DFT results

C₇H₁₀N₂ (#14), self-trapped hole (STH) by r²SCAN+rVV10 → energy gain upon self-trapping 0.33 eV, energy level above the valence band maximum 0.83 eV, distortion energy E_dist 0.50 eV, migration barrier 0.18 eV
2H delafossite CuAlO₂, excess electron self-trapped as a small polaron by r²SCAN (remark: no self-trapped carrier was found) → energy gain upon self-trapping 0.00 eV
Y(SeO₃)F (#11), self-trapped hole (STH) by r²SCAN → energy gain upon self-trapping 0.65 eV, energy level above the valence band maximum 1.78 eV, distortion energy E_dist 1.13 eV, migration barrier 0.12 eV
Cu₂AlBSe₄ (#82), excess electron self-trapped as a small polaron by r²SCAN (remark: no self-trapped carrier was found) → energy gain upon self-trapping 0.00 eV
γ-BiB₃O₆, excess electron self-trapped as a small polaron by r²SCAN → energy gain upon self-trapping 0.72 eV, trap level below the conduction band edge 2.01 eV, distortion energy E_dist 1.29 eV
ordered CuAlTe₁.₅S₀.₅ (#5), excess electron self-trapped as a small polaron by r²SCAN+rVV10 (remark: no self-trapped carrier was found) → energy gain upon self-trapping 0.00 eV
BiSb7Te12 (C2/m), self-trapped hole by r²SCAN+rVV10 (remark: no self-trapped carrier was found) → energy gain upon self-trapping 0.00 eV
PtSiSb (#61), self-trapped hole (STH) by r²SCAN (remark: no self-trapped carrier was found) → energy gain upon self-trapping 0.00 eV
ordered Sr₀.₇₅Ca₀.₂₅O (#65), excess electron self-trapped as a small polaron by r²SCAN (remark: no self-trapped carrier was found) → energy gain upon self-trapping 0.00 eV
Ta₂Ni₃S₈ (#55), excess electron self-trapped as a small polaron by r²SCAN (remark: no self-trapped carrier was found) → energy gain upon self-trapping 0.00 eV
α-AgGaO2 (R-3m), self-trapped electron by r²SCAN (remark: no self-trapped carrier was found) → energy gain upon self-trapping 0.00 eV
In₂Te₃ (#109), self-trapped hole (STH) by r²SCAN+rVV10 (remark: no self-trapped carrier was found) → energy gain upon self-trapping 0.00 eV